Task: estimate the r2SCAN meta-GGA result for TiV4Mo [F-43m, no. 216].
Answer: per-atom electron population of the occupied Ti(3d) states 2.8, centroid of the occupied Ti 3d PDOS (EF = 0) -1.00 eV, per-atom electron population of the occupied V(3d) states 4.0, centroid of the occupied V 3d PDOS (EF = 0) -1.19 eV, per-atom electron population of the occupied Mo(4d) states 5.4 and centroid of the occupied Mo 4d PDOS (EF = 0) -1.50 eV

Task: estimate the r2SCAN meta-GGA result for YScCu4 [Immm, no. 71].
Answer: λ_dip (reflectance) 490 nm and R at the reflectance dip 39 %

Q: What does r2SCAN meta-GGA give for Pr3EuAl4O12 [C2, no. 5]?
A: The E_hull is 7 meV per atom, the D_calc is 6.81 g cm⁻³ and the net moment μ_net not counting the praseodymium 4f electrons is 6 μB per formula unit.

Q: What does r2SCAN+D3(BJ) give for TaSnSe4 [P2/m, no. 10]?
A: The mean atomic volume is 25.1 Å^3/atom.

Q: What does r2SCAN meta-GGA give for ordered Ga0.875Al0.125P [F-43m, no. 216]?
A: The largest thickness-shear coupling k² is 0.2 %, the max. e31,f (clamped film) is 0.12 C/m2 and the energy-harvesting figure of merit FOM_max is 0.2 GPa.

Q: What does r2SCAN meta-GGA give for CaZn5Al7 [Imm2, no. 44]?
A: The mean atomic volume is 16.6 Å^3/atom.

Task: estimate the r2SCAN+U result for a (100)-oriented surface of rhodonite (CaMn4Si5O15) (top layer MnO, then O, from the bulk band edges).
Answer: surface ionization potential 5.84 eV

Q: What does HSE06 hybrid DFT give for the point defect Cl_S in LaAg3P2S8 [C2/c, no. 15] (8f site at (0.14, 0.25, 0.31)) (remark: further charges may be stable)?
A: The (+/−) charge transition level above the VBM is 1.54 eV and the (+/−) charge transition level below the CBM is 1.49 eV.

Task: estimate the HSE06+SOC result for Cu2ZrTeSe2 [C2/m, no. 12].
Answer: intrinsic electrical conductivity in the most conductive direction divided by the relaxation time at 300 K 7.6e-05 ×10¹⁸ per Ω m s, intrinsic electrical conductivity in the most conductive direction divided by the relaxation time at 600 K 0.051 ×10¹⁸ per Ω m s, intrinsic electrical conductivity in the most conductive direction divided by the relaxation time at 900 K 0.54 ×10¹⁸ per Ω m s, second-largest eigenvalue of the σ/τ tensor at zero doping and 300 K 1.9e-05 ×10¹⁸ per Ω m s, second-largest eigenvalue of the σ/τ tensor at zero doping and 600 K 0.013 ×10¹⁸ per Ω m s and second-largest eigenvalue of the σ/τ tensor at zero doping and 900 K 0.14 ×10¹⁸ per Ω m s

Q: What does r2SCAN+SOC give for electrons in Li4Ca2MgSi2N6 [C2/m]?
A: The Seebeck coefficient S at T = 600 K and doping concentration 1e+18 cm⁻³ is -624 uV/K, the Seebeck coefficient S at T = 600 K and doping concentration 1e+19 cm⁻³ is -427 uV/K, the Seebeck coefficient S at T = 600 K and doping concentration 1e+20 cm⁻³ is -242 uV/K and the Seebeck coefficient S at T = 600 K and doping concentration 1e+21 cm⁻³ is -119 uV/K.

Q: What does HSE06 hybrid DFT give for LiTaF6 (lithium hexafluorotantalate) [Fm-3m, no. 225]?
A: The calculated minimum direct band gap is 8.48 eV, the bandgap calculated with spin–orbit coupling (SOC) is 8.33 eV and the calculated min. direct gap (incl. SOC) is 8.33 eV.

Task: estimate the r2SCAN with HSE06 band edges result for O vacancy in Hf3SiO8 [I-42m] (site 8i at 0.2 0.2 0.42, in the growth that favours it most).
Answer: formation energy (charge +2, Fermi level at VBM) -6.26 eV, formation energy (charge +1, Fermi level at VBM) -1.68 eV, formation energy (charge 0, Fermi level at VBM) 1.62 eV, formation energy (charge -1, Fermi level at VBM) 7.15 eV and formation energy (charge -2, Fermi level at VBM) 12.96 eV

Q: What does r2SCAN+U+rVV10 give for KAgMnBr5 [C2/c, no. 15]?
A: The per-atom electron population of the occupied K(3p) states is 6.0, the centroid of the occupied K 3p PDOS (EF = 0) is -12.43 eV, the per-atom electron population of the occupied Ag(4d) states is 9.7, the centroid of the occupied Ag 4d PDOS (EF = 0) is -3.27 eV, the per-atom electron population of the occupied Mn(3d) states is 5.2 and the centroid of the occupied Mn 3d PDOS (EF = 0) is -3.27 eV.

Q: What does r2SCAN+rVV10 give for CsAgBr2 [Cmcm, no. 63]?
A: The slope of Eg versus pressure is 21.2 meV/GPa, the calculated band-gap deformation potential dE_g/d ln V is -0.47 eV, the calculated hydrostatic deformation potential of the lowest direct gap (dE/d ln V) is -1.54 eV and the modulus of hydrostatic compression is 22.2 GPa.

Task: estimate the r2SCAN meta-GGA result for Cu2MgTiSe4 [I-42m].
Answer: abs(CQ) for Mg 1.92 MHz, max. NQR freq. (Mg) 0.576 MHz, EFG Vzz (Ti) -0.107 ×10²¹ V/m², quadrupole asymmetry parameter for titanium 0.00, abs(CQ) for Ti 0.637 MHz and max. NQR freq. (Ti) 0.136 MHz

Task: estimate the r2SCAN+U result for Fe6V12O35 [P1, no. 1].
Answer: E_hull 3 meV per atom and D_calc 4.08 g cm⁻³

Q: What does r2SCAN meta-GGA give for Ca2CeZrN4 [P2/m]?
A: The mean atomic volume is 14.4 Å^3/atom.

Task: estimate the LAK result for a (001)-oriented surface of IrSiTe [P2_1/c, no. 14] (thickness t = 14.5 Å).
Answer: WF 4.53 eV

Q: What does r2SCAN meta-GGA give for Ti2Ni2Cu [P4/mbm, no. 127]?
A: The electronic DOS at the Fermi energy is 0.80 per eV per atom.

Task: estimate the HISS result for the point defect P_S (next to 1 Hf and 2 Sn) in a sheet of HfSnS4 (doped with 6.25% phosphorus).
Answer: calculated maximum gap around the Fermi energy 1.866 eV, calculated E_LUMO − E_HOMO 1.866 eV, cell spin magnetic moment 1 μB and max. atomic spin moment ms 0.530 μB

Q: What does r2SCAN meta-GGA give for CaCrO4 (calcium chromate(VI)) [I4_1/a, no. 88] (at 600 kelvin)?
A: The median free path of the heat carriers is 3.4 nm, the median group speed of heat-conducting phonon modes is 2.9 km s⁻¹ and the median lifetime of the phonons responsible for heat conduction is 1.2 ps.

Task: estimate the r2SCAN meta-GGA result for Dy2Co3Si5 [Ibam, no. 72].
Answer: per-atom electron population of the occupied Dy(5d) states 2.4, centroid of the occupied Dy 5d PDOS (EF = 0) -3.13 eV, per-atom electron population of the occupied Co(3d) states 8.0, centroid of the occupied Co 3d PDOS (EF = 0) -1.89 eV, per-atom electron population of the occupied Si(3p) states 2.8 and centroid of the occupied Si 3p PDOS (EF = 0) -3.91 eV

Q: What does r2SCAN+rVV10 give for Ga2I3 [P2_1/c, no. 14]?
A: The mean Ga Bader volume is 21.8 Å3 and the mean I Bader volume is 46.7 Å3.

Task: estimate the BEEF-vdW result for HfVSe2Te2 [P-6m2, no. 187].
Answer: mean atomic volume 26.5 Å^3/atom

Q: What does r2SCAN meta-GGA give for Sr2EuPaO6 [C2/m, no. 12]?
A: The unsigned on-site spin magnetic moment (Eu, w/ SOC) is 5.91 μB and the total ms (with SOC) is 5.98 μB per formula unit.

Task: estimate the HISS result for a (010)-oriented surface of ordered AlP0.8As0.2 [Cm, no. 8] (thickness t = 3.9 Å).
Answer: calculated smallest valence-to-conduction band gap at the same k-point 3.379 eV

Q: What does DFT (PBEsol) give for ordered KTlSe0.5S1.5 [Fmm2, no. 42]?
A: The static εr is 12.1.

Q: What does r2SCAN shifted to the HSE06 gap give for K2TaVO6 [P4mm, no. 99]?
A: The refractive index extrapolated to infinite wavelength is 2.27, the high-frequency dielectric constant is 5.13, the index of refraction at 589 nm is 2.42, the birefringence in the long-wavelength limit is 0.221, the 589 nm birefringence is 0.344 and the lowest photon energy with direct absorption coefficient α_dir ≥ 1 μm⁻¹ is 2.96 eV.

Task: estimate the r2SCAN+rVV10 with HSE06 band edges result for the Ba4As2O(101)/LiC(101) heterojunction, coincidence cell 3.
Answer: valence band offset (film relative to the substrate) 3.96 eV and conduction band offset (film relative to the substrate) 0.448 eV

Task: estimate the HSE06 hybrid DFT result for PdSn4P2 [P2/m, no. 10].
Answer: bandgap calculated with spin–orbit coupling (SOC) 0.00 eV

Q: What does r2SCAN+rVV10 give for C7H4N2O2Se [P21]?
A: The C11 is 15.8 GPa, the C12 is 11.1 GPa, the C13 is 7.8 GPa, the C22 is 26.8 GPa, the C23 is 9.6 GPa and the C33 is 33.3 GPa.

Task: estimate the r2SCAN meta-GGA result for Fe4Pd3Pt [P4/mmm, no. 123].
Answer: largest atom-resolved magnetic moment 3.28 μB, net magnetization 1.49 T, Fermi-level spin polarization magnitude 60 % and ferromagnetic stabilization energy relative to the lowest competing magnetic order 73 meV per magnetic atom